Simulation summary

r2SCAN run on Cu3Ni5 (space group Cmmm) finished: density of states within about 0.2 eV of the Fermi level = 0.868 states/eV per atom, spin polarisation near the Fermi level = -62.81 %, largest spin moment on one atom = 0.678 μB
HISS run on Cu2SbTi (space group P4/mmm) finished: density of states within about 0.2 eV of the Fermi level = 0.313 states/eV per atom, mean Fermi velocity = 6.434 10⁵ m/s, shear modulus (Hill average) = 63.99 GPa, Young's modulus (Hill average) = 164.2 GPa, elastic constant C11 = 218.2 GPa, elastic constant C12 = 113.6 GPa
rVV10 run on SSe2TeZr2 (space group Cm), 2D sheet, 1 layer finished: density of states within about 0.2 eV of the Fermi level = 0.136 states/eV per atom
r2SCAN run on AlRh (space group I41/amd) finished: density of states within about 0.2 eV of the Fermi level = 0.786 states/eV per atom, mean Fermi velocity = 4.190 10⁵ m/s, Drude plasma energy (mean over directions) = 5.567 eV, Drude plasma energy (in the basal plane) = 5.947 eV, Drude plasma energy (along c) = 4.716 eV, resistivity times mean free path, ρλ (mean over directions) = 7.690 10⁻¹⁶ Ω m²
PBEsol run on MnB (space group Cmcm) finished: density of states within about 0.2 eV of the Fermi level = 0.625 states/eV per atom, mean Fermi velocity = 2.648 10⁵ m/s, spin polarisation near the Fermi level = 17.82 %, largest spin moment on one atom = 1.657 μB
r2SCAN run on LaCoGe3 (space group I4mm), +2% biaxial strain in the (001) plane finished: density of states within about 0.2 eV of the Fermi level = 0.392 states/eV per atom, energy relative to the unstrained cell = 8.920 meV/atom, mean in-plane stress, positive in tension = 3.791 GPa
HSE12+SOC run on ZrTa3Pt2Ge4 (space group Cm), +1% uniaxial strain along [001], other dimensions held finished: density of states within about 0.2 eV of the Fermi level = 0.265 states/eV per atom
WC run on Sn4N (space group Cmmm) finished: density of states within about 0.2 eV of the Fermi level = 0.479 states/eV per atom